According to optB86b-vdW, Na6BiNb5F36 in #1 has a net magnetic moment of 0.00 μB per formula unit. According to r²SCAN+rVV10, NiSnTe3 in Pnma has a total magnetic moment of 0.00 μB per formula unit. At the r²SCAN+U+rVV10 level, PbMnIn2Br6 in #14 shows a total magnetic moment of 0.00 μB per formula unit. According to LAK, CaBe2P2 in #164 has a total spin moment per formula unit of 0.00 μB.